HSE06 predicts that magnesium silicide (Mg2Si) (space group Fm-3m, cubic) ((110) biaxial strain, ε = -1%) has a theoretical minimum direct band gap of 2.632 eV. In the lab, unstrained Mg2Si (Fm-3m) shows a smallest direct gap of 2.17 eV.